Calculations on Al₃GaAs₃Sb (space group Ima2) with PET-OMat-S (machine-learned potential) yield a cell volume of 806.6 Å³ and a number of atoms in the cell of 32.
Calculations on HgCdSeTe (space group P3m1) with r2SCAN yield a cell volume of 258.0 Å³ and a number of atoms in the cell of 8.
With SevenNet-0 (machine-learned potential), we obtain for Co₂CuFeLa₄Ge₈ (space group Cm) a cell volume (Z = 2) of 631.9 Å³.
With HSE06, we obtain for ScNaTe₂ (space group P6₃/mmc) a cell volume (Z = 2) of 234.5 Å³.
With r2SCAN, we obtain for ZrCu2P2 (space group P-3m1) a cell volume of 77.00 Å³ and a number of formula units Z of 1.
Calculations on SrScZn2Ga2 (space group P-3m1) with PBEsol yield a cell volume (Z = 1) of 121.9 Å³.
With r2SCAN+SOC, we obtain for LaBaS₂F (space group P4/nmm) a cell volume (10 atoms) of 261.6 Å³.
With rev-vdW-DF2, we obtain for Mo₂TiWS₈ (space group Imm2) a cell volume of 433.1 Å³, a number of atoms in the cell of 24 and a volume per atom of 18.05 Å³.
With r2SCAN+rVV10, we obtain for KRu2Sb2 (space group I4/mmm) a cell volume of 233.5 Å³, a number of formula units Z of 2 and a volume per atom of 23.35 Å³.
Calculations on VTaK₂O₆ (space group P4/mmm) with r2SCAN yield a cell volume (10 atoms) of 119.2 Å³ and a volume per atom of 11.92 Å³.
Calculations on Hg₃Th (space group P6₃/mmc) with r2SCAN yield a cell volume (Z = 2) of 199.0 Å³.
With r2SCAN+rVV10, we obtain for hafnium pentatelluride (space group Cmcm) a cell volume (24 atoms) of 807.8 Å³.
Calculations on titania(B) with r2SCAN yield a cell volume (24 atoms) of 285.4 Å³.
Calculations on GaZnAg (space group F4̄3m) with r2SCAN yield a cell volume (Z = 4) of 222.4 Å³.
Calculations on AgIr₇ (space group Fmm2) with PET-OMat-S (machine-learned potential) yield a cell volume of 475.5 Å³ and a number of atoms in the cell of 32.
Calculations on SnTiSe₂Te₂ (space group P2/m) with rVV10 yield a cell volume of 168.8 Å³, a number of atoms in the cell of 6 and a volume per atom of 28.14 Å³.